Calculated properties

HfZrO4 in Pc, W on Hf's site next to a vacancy of O, an ordered alloy; HSE06 hybrid DFT; pairing energy (Fermi level at the host's own trapped hole's level, positive means attraction): 0.18 eV; pairing energy (Fermi energy at mid-gap, positive means attraction): 0.18 eV; pairing energy (neutral defects, positive means attraction): 0.87 eV
monoclinic HfO2 in P21/c, Al on Hf's site next to Ta on Hf's site; HSE06 hybrid DFT; pairing energy (Al_Hf× + Ta_Hf• ⇌ (Al_Hf-Ta_Hf)•, positive means attraction): 0.19 eV; pairing energy (Al_Hf′ + Ta_Hf• ⇌ (Al_Hf-Ta_Hf)×, positive means attraction): 0.41 eV; pairing energy (Al_Hf′ + Ta_Hf× ⇌ (Al_Hf-Ta_Hf)′, positive means attraction): 0.12 eV; pairing energy (Al_Hf′ + Ta_Hf′ ⇌ (Al_Hf-Ta_Hf)′′, positive means attraction): -0.08 eV